Crystal, Symmetry, Case, Method, Result
Ge2Sc2Se5, P-3m1, "nanosheet, 2 layers", r²SCAN+rVV10, cleavage energy Ecl 0.27 J m⁻²
HfZrCl8, P2, -, PBE+D3(BJ), average electronic part of the relative permittivity 3.308
Ga3Al2Sb5, R3m, "(11-20) face, 8.7 Å film", DFT (PBEsol), mean nearest-neighbour (NN) spacing 2.647 angstrom; height difference between the highest and lowest nuclei in the film 7.196 angstrom; shortest nearest-neighbor distance 2.630 angstrom
cubic lanthanum dihydride, -, +1% biaxial strain in the (001) plane, DFT (LDA), DOS within ~0.2 eV of EF 0.325 states/eV per atom; average Fermi velocity 4.986 10⁵ m/s